| formula | space group | system | theory | remark | result |
|---|---|---|---|---|---|
| CaPt2 | #194 | single copper impurity atom | r2SCAN | it replaces Pt | heat of solution ΔH_sol at the solubility limit 0.19 eV; volume change ΔV -3.0 Å³ per solute atom |
| AgGaSiS4 | I-4 | Mg on Ga's site | r2SCAN with HSE06 band edges | further charges may be stable | (-1/0) level relative to the valence band maximum 0.60 eV; (-1/0) level's depth below the conduction band minimum 2.96 eV |
| BaNi6Ga12 | R-3m | - | r2SCAN | - | unscreened intraband plasma energy 3.07 eV; lowest plasmon frequency 13.82 eV; plasmonic quality factor −ε_1/ε_2 at 633 nm 0.26; absorptance averaged over the solar spectrum in the opaque limit 37 %; T_vis of a 10 nm film 20 %; hyperbolic window width 0.00 eV |
| KZn2(BO3)Br2 | #155 | - | r2SCAN | - | m* of holes parallel to the (001) plane 1.6 mₑ |
| Ta3Mo2Mn | #65 | - | r2SCAN | - | average volume per atom 15.9 Å3/atom |
| CdHgS2 | R3m | at 3 GPa | HISS | - | wavenumber of the lowest-lying optical phonon at the Brillouin zone centre (negative if imaginary) 23.04 1/cm |
| TiNb2Ir9 | P4/mmm | - | r2SCAN | - | interband contribution to ε_2 at 0.5 eV 22; interband contribution to ε_2 at 0.75 eV 25; interband contribution to ε_2 at 1 eV 35; interband contribution to ε_2 at 1.25 eV 41; interband contribution to ε_2 at 1.5 eV 24; interband contribution to ε_2 at 2 eV 43 |
| Mo3Ga4 | #71 | lattice parameters set to Nb3Ga4 values | PBEsol | - | ⟨d_NN⟩ 2.509 Å; mean radius of the first coordination shell around the molybdenum site 2.834 Å |
| scandium(III) telluride | #12 | evaluated at temperature T = 600 K | r2SCAN+rVV10 | - | lattice thermal conductivity κ_L in the a direction 2.1 W/m-K; phonon thermal conductivity along b 1.9 W/m-K; lattice thermal conductivity along [001] 1.7 W/m-K |
| CuAm2(SO4)2(TeO3)2 | P-1 | - | r2SCAN+U | - | electric field gradient V_zz at S -1.73 ×10²¹ V/m²; S-site field-gradient asymmetry parameter 0.99; size of the S NMR quadrupolar coupling C_Q 2.90 MHz; maximum sulfur nuclear quadrupole resonance (NQR) frequency 1.67 MHz |
| stannite silver zinc tin sulfide | - | (001) surface | r2SCAN+rVV10 | - | surface IP 5.29 eV |
| LiNb6Cl19 | #51 | missing Nb atom (v(Nb)), on the 4j site with fractional coordinates 0.19, 0.5, 0.28 | r2SCAN+rVV10 with HSE06 band edges | further charges may be stable | (-1/0) level relative to the valence band maximum 1.09 eV; (-1/0) level's depth below the conduction band minimum 0.59 eV |
| HfRhPdPt | Pmmm | - | r2SCAN | - | minimum Hf–Rh interatomic distance 2.78 Å; minimum Pd–Pt interatomic distance 2.78 Å |
| EuRhGa | #129 | - | HSE06 | - | elastic stiffness coefficient c13 20.95 GPa; elastic stiffness coefficient c33 47.94 GPa; elastic stiffness coefficient c44 20.55 GPa; highest spin magnetic moment among all atomic sites 6.984 μB; Poisson's ratio ν_H in the Hill approximation 0.228; longitudinal wave velocity of the polycrystalline aggregate 3.276 km/s |
| calcium indate | #227 | - | r2SCAN | - | average phonon frequency of the Ca atoms 239 1/cm; average phonon frequency of the In atoms 172 1/cm; average phonon frequency of the O atoms 406 1/cm |
| HZO | #7 | Sc–La defect pair (Sc(Hf)–La(Zr)), ordered alloy phase | HSE06 | the host may rearrange around La_Zr–Sc_Hf(+2); the host may rearrange around La_Zr(+2); the host may rearrange around Sc_Hf(+1) | binding energy E_b (Fermi level at the host's own trapped hole's level, energy cost of separating the pair) 0.92 eV |
| CoMnO4 | Pmc21 | at 300 K | r2SCAN+U+rVV10 | - | median speed of the phonons responsible for heat conduction along the easiest heat-flow direction 4.4 km/s; median τ of heat-carrying phonons along the κ_max direction 16 ps |
| SrCu4Ga2 | #140 | - | r2SCAN | - | average volume per atom 16.2 Å3/atom |
| Fe6IrPt | #123 | - | r2SCAN | - | ⟨V_Bader⟩(Fe) 11.0 Å3; ⟨V_Bader⟩(Ir) 18.4 Å3; ⟨V_Bader⟩(Pt) 18.6 Å3 |
| Be3Mn4Si3O12S | #218 | evaluated at temperature T = 600 K | r2SCAN+U | - | phonon thermal conductivity (κ_ph) 6.1 W/m-K; phonon thermal conductivity of the isotopically pure crystal 6.1 W/m-K; lattice thermal conductivity of a polycrystal with 100 nm grains 3.7 W/m-K; lattice thermal diffusivity (D_lat) 2.1 mm²/s; C_V per unit volume 2.91 MJ/(m³ K); C_v-weighted anharmonic phonon linewidth as % of frequency 2.5 |
| a-Se0.56As0.21In0.17S0.06 | - | - | r2SCAN+rVV10 | a learned potential made the glass | volumetric mass density 4.829 g/cc; tensile modulus 22.579 GPa; mean number of nearest neighbours 2.977; bond length (mean) 2.562 Å; per-atom formation energy -0.257 eV atom⁻¹ |
| Y6C2PSe3 | #12 | - | r2SCAN | - | mean energy of the filled selenium 4p states measured from the Fermi level -4.21 eV |
| YHf2Ir3 | #123 | - | r2SCAN | - | computed SOC-corrected band gap 0.00 eV |
| Nb2S5 | Pmma | - | MACE-MPA-0 (machine-learned potential) | - | wavenumber of the lowest-lying optical phonon at the Brillouin zone centre (negative if imaginary) -123.7 1/cm |
| MgHg3S4 | #215 | Hg-on-S antisite defect (Hg(S)), at the defect's most favorable μ limit | r2SCAN+rVV10 with HSE06 band edges | - | formation energy E_f of the defect with charge +2 for a Fermi level at the top of the valence band -0.79 eV; formation energy E_f of the defect with charge +1 for a Fermi level at the top of the valence band 0.56 eV; formation energy E_f of the defect with charge 0 for a Fermi level at the top of the valence band 1.92 eV |
| hafnium titanate | #88 | missing Hf atom (v(Hf)) | r2SCAN with HSE06 band edges | - | unpaired-spin count for q = +4 0.00; unpaired-spin count for q = +3 1; unpaired-spin count for q = +2 0.00; unpaired-spin count for q = +1 1; unpaired-spin count for q = -4 0.00 |
| Tl3AsPo3 | #160 | - | r2SCAN+rVV10 | - | electric field gradient V_zz at Po 115 ×10²¹ V/m²; Po-site field-gradient asymmetry parameter 0.01 |
| Ba7BiTe5 | #63 | - | r2SCAN+rVV10 | - | net spin moment 0.07 μ_B/atom |
| Ag2Sc2US6 | #12 | - | r2SCAN | - | largest magnetic moment from the spin density integrated over an atomic sphere 1.89 μB |
| YCo3Ni2 | P6/mmm | (20-21) surface | r2SCAN | - | surface energy per unit area 2.06 J m-2 |
| HfW2(110) [Fd-3m]/Ga7Te10(01-12) [R32] | - | - | r2SCAN+rVV10 with HSE06 band edges | this method failed a lab check: a barrier's change between two metals on one substrate | n-type SBH 0.92 eV; p-type SBH 0.57 eV |
| Ag7Au3In2 | #65 | - | r2SCAN | - | electric field gradient V_zz at In -11.5 ×10²¹ V/m²; In-site field-gradient asymmetry parameter 0.28; size of the In NMR quadrupolar coupling C_Q 214 MHz; maximum indium nuclear quadrupole resonance (NQR) frequency 35.4 MHz |